{"formula": "beta-cuprous bromide", "sg": "P6₃mc, #186", "xc": "r²SCAN+rVV10", "cell volume [Å³]": 88.64, "number of atoms in the cell": 4, "volume per atom [Å³]": 22.16}
{"formula": "SrMgCdSi2", "sg": "P42/mmc", "xc": "LDA", "cell volume [Å³]": 210.7, "number of formula units Z": 2}